Simulation summary

r2SCAN+SOC predicts that GaAl4Sb5 in #44 (remark: The undoped crystal's own electrons and holes change the coefficient by 10 μV/K or more up to 10¹⁸ per cm³ at 900 K, and the second set's often at heavier doping and lower temperature too. Those values hang on the gap, and on giving electrons and holes the same relaxation time. r2SCAN usually makes a gap too narrow. HSE06 gives these bands a gap of 1.38 eV) has an intrinsic S_aa(600 K) of -381 uV/K, an intrinsic S_aa(900 K) of -256 uV/K, an intrinsic Seebeck coefficient along the b axis at 600 K of 85 uV/K, an undoped c-axis Seebeck coefficient at 600 K of -142 uV/K and an undoped c-axis Seebeck coefficient at 900 K of -74 uV/K.
HSE06+SOC predicts that BaSr2AsN in #123 has a S (undoped, 300 K) of -348 uV/K, a S (undoped, 600 K) of -182 uV/K and a S (undoped, 900 K) of -121 uV/K.
HSE06+SOC gives BeZnSi2As4 in I-4 a S (undoped, 900 K) of -103 uV/K.
HSE06+SOC predicts that Au2AsP2 in #12 has an intrinsic S(300 K) along the σ_max axis of -74 uV/K, an intrinsic S(600 K) along the σ_max axis of -55 uV/K, an intrinsic S(900 K) along the σ_max axis of -41 uV/K, a zero-doping Seebeck coefficient at 300 K in the second most conductive principal direction of 51 uV/K, a zero-doping Seebeck coefficient at 600 K in the second most conductive principal direction of 61 uV/K and a zero-doping Seebeck coefficient at 900 K in the second most conductive principal direction of 71 uV/K.
r2SCAN+SOC gives Cs2Ni3Se4 in #69 (remark: The undoped crystal's own electrons and holes change the coefficient by 10 μV/K or more up to 10¹⁸ per cm³ at 600 K and up to 10¹⁹ at 900 K, and the second set's often at heavier doping and lower temperature too. Those values, of which some even have their sign reversed, hang on the gap, and on giving electrons and holes the same relaxation time. r2SCAN usually makes a gap too narrow. HSE06 gives these bands a gap of 1.93 eV) an intrinsic S_aa(600 K) of -177 uV/K, an intrinsic S_aa(900 K) of -185 uV/K, an intrinsic Seebeck coefficient along the b axis at 600 K of 1 uV/K, an intrinsic Seebeck coefficient along the b axis at 900 K of -93 uV/K, an undoped c-axis Seebeck coefficient at 600 K of -877 uV/K and an undoped c-axis Seebeck coefficient at 900 K of -612 uV/K.
HSE06+SOC predicts that AgCuHgGeS4 in #82 has a S (undoped, 600 K) of -584 uV/K and a S (undoped, 900 K) of -375 uV/K.
r2SCAN+SOC predicts that K2CuNbSe4 in #70 has an intrinsic S_aa(900 K) of 251 uV/K, an intrinsic Seebeck coefficient along the b axis at 900 K of -394 uV/K and an undoped c-axis Seebeck coefficient at 900 K of -806 uV/K.
r2SCAN+SOC predicts that SrTa2N4 in #63 (remark: The undoped crystal's own electrons and holes change the coefficient by 10 μV/K or more up to 10¹⁸ per cm³ at 600 K and up to 10¹⁹ at 900 K, and the second set's often at heavier doping and lower temperature too. Those values, of which some even have their sign reversed, hang on the gap, and on giving electrons and holes the same relaxation time. r2SCAN usually makes a gap too narrow. HSE06 gives these bands a gap of 1.15 eV) has a S (undoped, 300 K) of -345 uV/K, a S (undoped, 600 K) of -238 uV/K and a S (undoped, 900 K) of -194 uV/K.
r2SCAN+SOC gives Tm2CdGe2 in #127 (remark: The undoped crystal's own electrons and holes change the coefficient by 10 μV/K or more up to 10²¹ per cm³ at 300 K, up to 10²¹ at 600 K and up to 10²¹ at 900 K, and the second set's often at heavier doping and lower temperature too. Those values, of which some even have their sign reversed, hang on the overlap, and on giving electrons and holes the same relaxation time. r2SCAN can close a real gap. In the DFT code and without spin-orbit coupling, HSE06 gives these bands no gap) a S (undoped, 300 K) of 0 uV/K, a S (undoped, 600 K) of 3 uV/K and a S (undoped, 900 K) of 7 uV/K.
r2SCAN+SOC predicts that stannic sulfide (SnS2) in #166 has an intrinsic S_aa(900 K) of -794 uV/K and an undoped c-axis Seebeck coefficient at 900 K of 478 uV/K.
r2SCAN+SOC gives tungstia (WO3) in #204 (remark: The undoped crystal's own electrons and holes change the coefficient by 10 μV/K or more up to 10¹⁹ per cm³ at 900 K, and the second set's often at heavier doping and lower temperature too. Those values, of which some even have their sign reversed, hang on the gap, and on giving electrons and holes the same relaxation time. r2SCAN usually makes a gap too narrow. HSE06 gives these bands a gap of 1.89 eV) a S (undoped, 600 K) of -805 uV/K and a S (undoped, 900 K) of -565 uV/K.
HSE06+SOC predicts that Cu2GaAlTe4 in #82 has a S (undoped, 900 K) of -99 uV/K.